Simulation summary

| compound | symmetry | system | functional | result |
|---|---|---|---|---|
| MnCoRh4Ga2 | P4/mmm | - | DFT-r2SCAN | real part ε_1 of the complex permittivity for 633 nm light 3.6; absorptive part ε_2 of the complex permittivity for 633 nm light 26 |
| Ba2SrCaS4 | P2/m | - | DFT (LDA) | V/N 27 Å³ per atom |
| digallium tritelluride (Ga2Te3) | Cc | Te antisite on the Ga site, site 4a at 0.03 0.25 0.5 | r2SCAN+rVV10 with HSE06 band edges | (-3/-2) defect level above the top of the valence band 1.24 eV; (-3/-2) defect level below the bottom of the conduction band 0.11 eV |
| HgCdTeSe | R3m | - | r2SCAN+rVV10 | bulk modulus 48 GPa |